Calculated properties

1. YRhSn in P-62m, (10-10) surface, ending in Y over Rh: r2SCAN meta-GGA azimuthally averaged tensile surface stress 1.4 N/m
2. MnCo2NiN in P4/mmm: r2SCAN meta-GGA crystallographic density Dx 7.68 g cm⁻³
3. Ba12Au6Sb in Im-3: r2SCAN meta-GGA second-order elastic constant C11 32.3 GPa, second-order elastic constant C12 10.5 GPa, second-order elastic constant C44 4.9 GPa
4. Ag3AlS4 in Fmm2: HSE12s calculated band-gap energy 0.00 eV
5. In3SbTe2 in I4/mmm: r2SCAN+rVV10 G 26.5 GPa, Young's modulus 68.2 GPa, lateral contraction ratio ν 0.29, crystallographic density Dx 6.93 g cm⁻³, bulk modulus B 53.8 GPa, AU 0.53
6. YFeAl2 in Cmcm: PET-OMat-S (machine-learned potential) min. optical phonon freq. at Γ (imag. as negative) 107.0 cm⁻¹
7. ordered GaSb0.75As0.25 in I-42m: GW (G₀W₀@r2SCAN) calculated band-gap energy 0.84 eV; vs measured: GaSb0.75As0.25 (alloy, F-43m): band gap 0.68 eV (polycrystal, 300 K, optical)
8. langasite-type Ca3Al3NbSi2O14, V_{Nb} center: r2SCAN with HSE06 band edges no. of unpaired e⁻ (charge +3) 0.00, no. of unpaired e⁻ (charge +2) 1, no. of unpaired e⁻ (charge 0) 1, no. of unpaired e⁻ (charge -1) 0.00, no. of unpaired e⁻ (charge -4) 1, no. of unpaired e⁻ (charge -5) 0.00
9. LiSrCuClF5 in P1: SevenNet-0 (machine-learned potential) heat of formation -2.38 eV atom⁻¹
10. Ca2MgBiN in P4/mmm, at 300 K: r2SCAN meta-GGA (remark: metallic, and in good metals electrons carry most of the heat; the lattice part leaves out scattering by electrons, so may be too high) κL 5.1 W/(m·K), κ_lat without phonon-isotope scattering 5.1 W/(m·K), polycrystalline lattice thermal conductivity (100 nm grain size) 3.6 W/(m·K), lattice component of thermal diffusivity 2.9 mm²/s, constant-volume heat capacity 1.76 MJ/(m³ K), specific-heat-weighted anharmonic phonon linewidth in percent of frequency 2.2
11. ordered In0.8Ga0.2P0.6As0.4 in R3m: HSE06 hybrid DFT calculated minimum direct band gap 0.667 eV
12. Cu2SnS3 in Cmc21, electrons: r2SCAN with spin–orbit coupling (remark: The undoped crystal's own electrons and holes change the coefficient by 10 μV/K or more up to 10¹⁸ per cm³ at 300 K, up to 10¹⁹ at 600 K and up to 10²⁰ at 900 K, and the second set's often at heavier doping and lower temperature too. Those values hang on the gap, and on giving electrons and holes the same relaxation time. r2SCAN usually makes a gap too narrow. HSE06 gives these bands a gap of 0.70 eV) Seebeck coefficient at 600 K and a carrier concentration of 1e+18 cm⁻³ -72 uV/K, Seebeck coefficient at 600 K and a carrier concentration of 1e+19 cm⁻³ -91 uV/K, Seebeck coefficient at 600 K and a carrier concentration of 1e+20 cm⁻³ -86 uV/K